First-principles data

compound	space group	method	result
Bi3InTa4O16	P1	r2SCAN shifted to the HSE06 gap	long-wavelength index of refraction 2.26; ε_∞ 5.12; index of refraction n for 589 nm light 2.34; Δn (long-wavelength limit) 0.062; birefringence value (Δn) at λ = 589 nm 0.067; Abbe number 24
alpha-VO(HPO4)·2H2O	-	r2SCAN+U+rVV10 shifted to the HSE06 gap	long-wavelength index of refraction 1.71; ε_∞ 2.91; index of refraction n for 589 nm light 1.73; Δn (long-wavelength limit) 0.213; birefringence value (Δn) at λ = 589 nm 0.235; Abbe number 39
PaI3Cl	C2/m	r2SCAN+rVV10 shifted to the HSE06 gap	long-wavelength index of refraction 1.94; ε_∞ 3.78; index of refraction n for 589 nm light 2.00; Δn (long-wavelength limit) 0.223; birefringence value (Δn) at λ = 589 nm 0.255; Abbe number 23
Na2IrH2F8	C2/m	r2SCAN shifted to the HSE06 gap	long-wavelength index of refraction 1.51; ε_∞ 2.29; index of refraction n for 589 nm light 1.53; Δn (long-wavelength limit) 0.022; birefringence value (Δn) at λ = 589 nm 0.029; photon energy hν at the 1 per micron onset of direct absorption 2.46 eV
LiHgPaCl6	P-31c	r2SCAN+rVV10 shifted to the HSE06 gap	long-wavelength index of refraction 1.82; ε_∞ 3.32; index of refraction n for 589 nm light 1.99; Δn (long-wavelength limit) 0.046; birefringence value (Δn) at λ = 589 nm 0.178; photon energy hν at the 1 per micron onset of direct absorption 2.30 eV
CsTl	Fddd	r2SCAN shifted to the HSE06 gap	long-wavelength index of refraction 4.11; ε_∞ 16.9; index of refraction n for 589 nm light 2.69; Δn (long-wavelength limit) 0.899; birefringence value (Δn) at λ = 589 nm 0.468; photon energy hν at the 1 per micron onset of direct absorption 0.65 eV
RbAcSiS4	P21/m	r2SCAN+rVV10 shifted to the HSE06 gap	long-wavelength index of refraction 2.11; ε_∞ 4.44; index of refraction n for 589 nm light 2.18; Δn (long-wavelength limit) 0.057; birefringence value (Δn) at λ = 589 nm 0.067; Abbe number 23
YCuTeS	P21/c	r2SCAN shifted to the HSE06 gap	long-wavelength index of refraction 3.25; ε_∞ 10.6; index of refraction n for 589 nm light 3.82; Δn (long-wavelength limit) 0.214; birefringence value (Δn) at λ = 589 nm 0.387; photon energy hν at the 1 per micron onset of direct absorption 1.14 eV
LaAgZnAs2	P3m1	r2SCAN shifted to the HSE06 gap	long-wavelength index of refraction 3.93; ε_∞ 15.5; index of refraction n for 589 nm light 4.70; Δn (long-wavelength limit) 0.099; birefringence value (Δn) at λ = 589 nm 0.131; photon energy hν at the 1 per micron onset of direct absorption 0.88 eV
LiAgTeCl6	P-31c	r2SCAN+rVV10 shifted to the HSE06 gap	long-wavelength index of refraction 2.22; ε_∞ 4.94; index of refraction n for 589 nm light 2.38; Δn (long-wavelength limit) 0.003; birefringence value (Δn) at λ = 589 nm 0.016; Abbe number 9.2
Te2O3F2	P-1	r2SCAN+rVV10 shifted to the HSE06 gap	long-wavelength index of refraction 2.03; ε_∞ 4.10; index of refraction n for 589 nm light 2.08; Δn (long-wavelength limit) 0.100; birefringence value (Δn) at λ = 589 nm 0.120; Abbe number 26
C6H16Cl4MnN2	P21/m	r2SCAN+rVV10 shifted to the HSE06 gap	long-wavelength index of refraction 1.64; ε_∞ 2.69; index of refraction n for 589 nm light 1.66; Δn (long-wavelength limit) 0.016; birefringence value (Δn) at λ = 589 nm 0.017; Abbe number 60